DFT results

Na2Li2SrBi2 [No. 166]; r²SCAN+rVV10; cell volume V (hexagonal axes) 581.1 Å³; number of formula units Z 3
In4GaAs4Sb [Imm2]; r²SCAN+D3(BJ); cell volume V (20 atoms) 562.9 Å³
Sn [Pm-3m]; DFT-LDA; cell volume V 27.00 Å³; number of atoms in the cell 1
Hf2RuZn [P4/mmm]; OFR2; cell volume V (Z = 1) 67.81 Å³; volume per atom 16.95 Å³